PBEsol predicts that rhombohedral GeS [#160] has a unit cell volume (hexagonal axes) of 116.0 Å³, a number of formula units Z of 3 and a volume per atom of 19.34 Å³.

r²SCAN+rVV10 gives C10H8Cl4O6Pb [C2/c] a unit cell volume of 1586 Å³ and a number of atoms in the cell of 116.

rVV10 predicts that trigonal TaWS₃Te [#156] has a unit cell volume (Z = 1) of 126.2 Å³.

r²SCAN+rVV10 predicts that tetragonal Zr₅SnTe₂ [#140] has a unit cell volume (Z = 4) of 703.0 Å³ and a volume per atom of 21.97 Å³.

r²SCAN+rVV10 gives CsAg2PS4 [C2] a unit cell volume (Z = 2) of 396.3 Å³.

PBEsol gives osbornite (TiN) a unit cell volume of 74.42 Å³ and a number of formula units Z of 4.

r²SCAN+D3(BJ) predicts that trigonal GaSb₅Te₉ [#156] has a unit cell volume (Z = 1) of 475.7 Å³.

optB86b-vdW predicts that AlSiTe3 [C2/m] has a unit cell volume (Z = 4) of 583.3 Å³.

EAM (force field) predicts that trigonal TiW₂TaCo₈ [#156] has a unit cell volume of 155.1 Å³ and a number of formula units Z of 1.

EAM (force field) predicts that TaMo7 [Im-3m] has a unit cell volume of 253.6 Å³ and a number of formula units Z of 2.

LDA predicts that tetragonal MgC₂ [#136] has a unit cell volume of 72.98 Å³ and a number of atoms in the cell of 6.

r²SCAN predicts that BaSrCu [I4mm] has a unit cell volume (Z = 2) of 225.4 Å³.

r²SCAN gives monoclinic HfZrCrN₃ [#5] a unit cell volume of 132.9 Å³ and a number of atoms in the cell of 12.

r²SCAN predicts that tetragonal LaTaNbRu₂ [#119] has a unit cell volume of 208.7 Å³, a number of formula units Z of 2 and a volume per atom of 20.87 Å³.

r²SCAN+rVV10 predicts that Cu2HgSnSe4 [P-4m2] has a unit cell volume of 196.9 Å³ and a number of formula units Z of 1.

PBEsol predicts that monoclinic K₂AuGaF₆ [#12] has a unit cell volume (20 atoms) of 371.3 Å³.

r²SCAN gives orthorhombic NaZnAl₂N₃ [#58] a unit cell volume of 323.7 Å³ and a number of atoms in the cell of 28.

PBE gives AlWC2 [P-6m2] a unit cell volume of 46.74 Å³ and a number of atoms in the cell of 4.

LDA gives WSe3 [Pm-3m] a unit cell volume of 114.2 Å³ and a number of formula units Z of 1.

r²SCAN predicts that Li2Sc2Hf5N8 [P-3m1] has a unit cell volume of 187.3 Å³ and a number of atoms in the cell of 17.

r²SCAN predicts that rhombohedral VMnFe₄Si₂ [#166] has a unit cell volume (hexagonal axes, Z = 3) of 259.4 Å³ and a volume per atom of 10.81 Å³.

HSE06 predicts that monoclinic LaYBiSe [#8] has a unit cell volume of 237.5 Å³, a number of formula units Z of 2 and a volume per atom of 29.69 Å³.

LDA gives hcp Al [P63/mmc] a unit cell volume (2 atoms) of 31.77 Å³ and a volume per atom of 15.88 Å³.

LDA gives K2SnWF12 [Cmmm] a unit cell volume of 496.2 Å³ and a number of formula units Z of 2.